Simulation summary

When Ca4As2S (I-42d) (at T = 300 K) is calculated with r²SCAN, the lattice thermal conductivity within one 100 nm grain (a) is 1.6 W/(m K), the lattice thermal conductivity within one 100 nm grain (b) is 1.6 W/(m K) and the lattice thermal conductivity within one 100 nm grain (c) is 2.0 W/(m K).
We ran HSE on TlUH2F8 (P-1) and found that its calculated least direct gap is 4.26 eV.
We ran r²SCAN on Er2Re4Mn3B6 (R-3m) (remark: 4f moments left out) and found that its magnetic moment is 0.00 μB per atom.
We ran r²SCAN+rVV10 on the La2Ga2Te (01-15) surface (R-3m) (outermost layer Ga, subsurface La) and found that its work function is 3.42 eV.
When a random alloy of Cu2Hg0.25Fe0.75GeS4 (I-42m) is calculated with r²SCAN, the mixing energy is 2.3 meV/atom, the interaction parameter is 0.099 eV per shared site, the density is 4.65 g/cm³ and the volume above Vegard's law is -0.1 %.
We ran HSE on Na on Ga's site in wurtzite GaN (P63mc) and found that its zero phonon line (electron capture at charge -1) is 1.94 eV, its relaxation energy (electron capture at charge -1) is 0.46 eV, its mean phonon energy (electron capture at charge -1) is 58 meV, its lower bound on the Huang Rhys factor (electron capture at charge -1) is 7.9, its classical barrier to nonradiative capture (electron capture at charge -1) is 1.18 eV and its emission peak if radiative (electron capture at charge -1) is 1.48 eV.
When SrCa2IrO6 (P21/c) is calculated with r²SCAN, the field gradient Vzz (Sr) is -9.16 ×10²¹ V/m², the field gradient's asymmetry (Sr) is 0.39, the quadrupole coupling size (Sr) is 67.6 MHz, the highest NQR line (Sr) is 11.1 MHz, the field gradient Vzz (Ca) is -3.16 ×10²¹ V/m² and the field gradient's asymmetry (Ca) is 0.96.
When conduction electrons in BaLa2Ti3O10 (Cmcm) is calculated with HSE06 + spin-orbit coupling, the Seebeck coefficient at 300 K (doping 1e+18 per cm³) is -473 μV/K, the Seebeck coefficient at 300 K (doping 1e+19 per cm³) is -275 μV/K and the Seebeck coefficient at 300 K (doping 1e+20 per cm³) is -88 μV/K.
We ran r²SCAN+rVV10 on the ZnPbF6 (10-10) surface (R-3) (7.6 Å thick film) (remark: doubtful: it includes the strain energy of another functional's geometry) and found that its surface energy is 0.82 J/m².
We ran r²SCAN on Li4NiCuGa2 (P-4m2) and found that its permittivity at 633 nm (ε1) is -11 and its permittivity at 633 nm (ε2) is 9.3.
We ran r²SCAN on CaPt3P (P4/nmm) and found that its calculated band gap with spin-orbit coupling is 0.00 eV. When it is measured, the band gap is 0 eV (antiperovskite-based tetragonal, a metal, no gap).
We ran r²SCAN on Ca3Pt2Zn4 (C2/m) and found that its permittivity at 633 nm (ε1) is -7.0 and its permittivity at 633 nm (ε2) is 13.